With r2SCAN, we obtain for LiDyTi₂O₆ in Pmc2₁ (remark: 4f levels left out) a calculated band gap Eg of 3.69 eV. Calculations on 3R-MoSSe in R3m (-2% strain applied along the [112̄0] axis) with r2SCAN yield a hole eff. mass (directional harmonic avg.) of 0.771 m₀. With strained cells' levels (r²SCAN, without spin-orbit coupling), we obtain for Tl₃SCl in C2/m a conduction-band deformation potential of 1.2 eV. Calculations on LiBaMnO₄ in P6₃ with PBE yield an atomic volume of 15.5 A^3/atom. With r2SCAN, we obtain for LaSe in Fm-3m (on the lattice of LaSb) a C44 of 17.50 GPa, a direction-averaged Drude plasma frequency of 4.421 eV, a direction-averaged ρλ of 14.05 10⁻¹⁶ Ω m², a νH of 0.166, a longitudinal wave speed cL in a polycrystal of 3.077 km/s and an aggregate shear-wave velocity VS of 1.947 km/s. With r²SCAN+rVV10, we obtain for orthorhombic SiSe₂ in Ibam a volumetric mass density of 3.68 g/cm^3, a decomposition energy (negative if stable) of 15 meV/atom and a cohesive energy (E_coh) of 3.90 eV/atom. Experimentally, it has a density of 3.65 g/cm³. Experimentally, SiSe2 (phase not stated) has a cohesive energy of 3.61 eV per atom (heats of formation). With LDA, we obtain for Zn₂SeTe (112̄0) in P3m1 (t_film = 8.3 Å) a calculated band gap Eg of 1.99 eV. As measured, bulk ZnSe0.5Te0.5 (alloy, F-43m) has a band gap of 2.3 eV. Calculations on MgSnO2 in R3m with MACE-MPA-0 (machine-learned potential) yield a heat of formation of -1.85 eV/atom.